Task: estimate the PBEsol+D3(BJ) result for Sr5La (space group P4/mmm).
Answer: unit-cell volume (6 atoms) 271.8 Å³

Q: What does r²SCAN+rVV10 give for tetragonal Hg4Cu2K (space group No. 123)?
A: The unit-cell volume (7 atoms) is 166.3 Å³.

Q: What does r2SCAN give for tetragonal InSc2LuN4 (space group No. 139)?
A: The unit-cell volume is 197.1 Å³ and the number of formula units Z is 2.

Q: What does rev-vdW-DF2 give for trigonal ordered SnS0.4Se0.8Te0.8 (space group No. 156)?
A: The unit-cell volume (15 atoms) is 414.4 Å³.

Q: What does r2SCAN give for rhombohedral Pt3CdMgSi (space group No. 160)?
A: The unit-cell volume (hexagonal axes) is 294.0 Å³ and the number of atoms in the cell is 18.

Q: What does BLYP give for orthorhombic HfZnCuLiS4 (space group No. 16)?
A: The unit-cell volume (8 atoms) is 176.1 Å³.

Q: What does r2SCAN give for orthorhombic RbCs3H4Po4 (space group No. 44)?
A: The unit-cell volume is 882.8 Å³ and the number of formula units Z is 2.

Q: What does PET-OMat-S (machine-learned potential) give for orthorhombic Ir3CoTi4 (space group No. 65)?
A: The unit-cell volume (16 atoms) is 235.7 Å³.

Q: What does r2SCAN give for orthorhombic CoTiB (space group No. 51)?
A: The unit-cell volume is 184.7 Å³ and the number of atoms in the cell is 18.

Task: estimate the r2SCAN result for hexagonal Hf3CsSb5 (space group No. 191).
Answer: unit-cell volume 288.6 Å³ and number of atoms in the cell 9

Q: What does r²SCANh give for monoclinic CeRaN2 (space group No. 8)?
A: The unit-cell volume is 154.9 Å³ and the number of atoms in the cell is 8.

Task: estimate the HSE06 result for tetragonal SnBa4Br10 (space group No. 87).
Answer: unit-cell volume (30 atoms) 1112 Å³

Task: estimate the PBE+D3 result for rock salt SrTe (space group No. 225).
Answer: unit-cell volume 289.8 Å³ and number of formula units Z 4

Q: What does optPBE-vdW give for Ru3Al5 (space group C2/m)?
A: The unit-cell volume (Z = 2) is 227.2 Å³ and the volume per atom is 14.20 Å³.

Q: What does PBE give for monoclinic SnHfO4 (space group No. 13)?
A: The unit-cell volume (Z = 2) is 171.7 Å³.

Task: estimate the PET-OMAD-S (machine-learned potential) result for HgCd4SSe4 (space group Imm2).
Answer: unit-cell volume 551.0 Å³ and number of formula units Z 2

Q: What does r2SCAN give for cubic Ni20Sc3P6 (space group No. 225)?
A: The unit-cell volume is 1350 Å³, the number of formula units Z is 4 and the volume per atom is 11.64 Å³.

Task: estimate the vdW-DF3-opt2 result for rhombohedral InY2Te4 (space group No. 166).
Answer: unit-cell volume (hexagonal axes, 21 atoms) 695.1 Å³

Q: What does r²SCAN+D3(BJ)-ATM give for rhombohedral Al7N2P4As (space group No. 160)?
A: The unit-cell volume (hexagonal axes) is 738.0 Å³, the number of formula units Z is 3 and the volume per atom is 17.57 Å³.

Q: What does r2SCAN give for tetragonal Pd9Mn7 (space group No. 139)?
A: The unit-cell volume (Z = 2) is 472.3 Å³ and the volume per atom is 14.76 Å³.

Task: estimate the SevenNet-l3i5 (machine-learned potential) result for trigonal MoZr2 (space group No. 164).
Answer: unit-cell volume 122.4 Å³ and number of atoms in the cell 6

Task: estimate the r2SCAN result for orthorhombic AuAg5 (space group No. 38).
Answer: unit-cell volume (12 atoms) 208.3 Å³

Task: estimate the vdW-DF2 result for γ-InSe (space group R3m).
Answer: unit-cell volume (hexagonal axes) 405.5 Å³ and number of atoms in the cell 12

Task: estimate the AM05 result for trigonal Al2Pt2Rh (space group No. 164).
Answer: unit-cell volume 74.28 Å³ and number of atoms in the cell 5

Task: estimate the r2SCAN result for monoclinic Ta2ZnO6 (space group No. 5).
Answer: unit-cell volume (Z = 2) 223.1 Å³

Task: estimate the r²SCAN+rVV10 result for orthorhombic Al3NiAg2Ti2Hf (space group No. 38).
Answer: unit-cell volume (18 atoms) 289.7 Å³

Task: estimate the r2SCAN result for DyTm3O6 (space group R3).
Answer: unit-cell volume (hexagonal axes) 416.1 Å³ and number of formula units Z 3

Q: What does LDA give for InTlCl6 (space group R-3)?
A: The unit-cell volume (hexagonal axes, 24 atoms) is 556.9 Å³.

Q: What does SCAN+rVV10 give for rhombohedral Bi2Pb3Te6 (space group No. 166)?
A: The unit-cell volume (hexagonal axes, 33 atoms) is 1125 Å³ and the volume per atom is 34.09 Å³.

Q: What does HSE06 give for orthorhombic W2SiC (space group No. 44)?
A: The unit-cell volume (Z = 2) is 100.9 Å³ and the volume per atom is 12.61 Å³.

Q: What does SevenNet-l3i5 (machine-learned potential) give for FeB-type TiSi (space group Pnma)?
A: The unit-cell volume (Z = 4) is 119.4 Å³ and the volume per atom is 14.92 Å³.

Task: estimate the RPBE result for CsCl-type RbCl.
Answer: unit-cell volume (2 atoms) 69.94 Å³